Calculated properties

Q: What does DFT-PBEsol give for NiPt3W (C2/c)?
A: The volume of the unit cell is 283.5 Å³, the number of atoms in the cell is 20 and the volume per atom is 14.18 Å³.

Q: What does DFT-r2SCAN give for Fe3BaAs3 (P21/m)?
A: The unit cell volume (14 atoms) is 291.6 Å³.

Q: What does r²SCAN+rVV10 give for C10H16Ga2 (P21/c)?
A: The unit cell volume (56 atoms) is 506.2 Å³.

Q: What does PET-OMAD-S+D3(BJ) (machine-learned potential) give for Sn3GeS2Se6 (P-3m1)?
A: The volume of the unit cell is 263.9 Å³, the number of formula units Z is 1 and the volume per atom is 21.99 Å³.

Task: estimate the r²SCAN+rVV10 result for RuBa2O3 (Immm).
Answer: volume of the unit cell 207.6 Å³ and number of atoms in the cell 12

Q: What does DFT-PBEsol give for Sr2TiZrO6 (I4/m)?
A: The cell volume is 255.2 Å³ and the number of formula units Z is 2.

Q: What does r²SCAN+rVV10 give for InYSe2 (R-3m)?
A: The unit-cell volume (hexagonal axes) is 336.2 Å³ and the number of formula units Z is 3.

Task: estimate the rSCAN result for RuSbP (Pmn21).
Answer: cell volume (6 atoms) 107.4 Å³

Q: What does r²SCAN+rVV10 give for VIn2AsSe6 (P21/m)?
A: The unit cell volume (Z = 8) is 1987 Å³ and the volume per atom is 24.84 Å³.

Task: estimate the r²SCAN+rVV10 result for BiFe (C2/m).
Answer: conventional cell volume (96 atoms) 2231 Å³

Q: What does SevenNet-l3i5 (machine-learned potential) give for InN (P63/mmc)?
A: The unit cell volume (4 atoms) is 54.28 Å³.

Task: estimate the OFR2 result for Ni3Hf2Si4 (P-3m1).
Answer: unit cell volume (Z = 1) 135.0 Å³

Q: What does DFT-HSE06 give for Ir3Fe13 (P4/mmm)?
A: The unit-cell volume is 206.0 Å³ and the number of atoms in the cell is 16.

Q: What does DFT-r2SCAN give for Pd?
A: The unit cell volume (4 atoms) is 59.94 Å³ and the volume per atom is 14.98 Å³.

Q: What does PET-MAD-S 1.6 (machine-learned potential) give for ZrHf2C3 (I4/mmm)?
A: The volume of the conventional unit cell (Z = 2) is 152.6 Å³.

Task: estimate the r²SCAN+rVV10 result for Pb2SeO3F2 (Cm).
Answer: unit-cell volume (Z = 2) 258.2 Å³

Q: What does vdW-DF give for MoSi2C3 (P3m1)?
A: The volume of the unit cell is 70.36 Å³ and the number of formula units Z is 1.

Task: estimate the DFT-PBEsol result for rock-salt TaC (Fm-3m).
Answer: unit cell volume 87.83 Å³ and number of formula units Z 4

Task: estimate the DFT-r2SCAN result for half-Heusler PtDySb.
Answer: unit cell volume 283.3 Å³ and number of formula units Z 4

Q: What does WC give for MgSr2SbAs (Cmc21)?
A: The unit cell volume (Z = 4) is 619.7 Å³.

Q: What does DFT-PBEsol give for GaNi2Sc (Cmcm)?
A: The volume of the unit cell is 223.2 Å³ and the number of atoms in the cell is 16.

Q: What does DFT-r2SCAN give for NiTiB (Cmcm)?
A: The cell volume V (Z = 4) is 124.7 Å³ and the volume per atom is 10.39 Å³.

Q: What does DFT-r2SCAN give for VNb2N3 (C2/m)?
A: The volume of the conventional unit cell is 239.8 Å³ and the number of formula units Z is 4.

Task: estimate the DFT-r2SCAN result for As6O5Cl8 (P1).
Answer: volume of the conventional unit cell 481.5 Å³ and number of formula units Z 1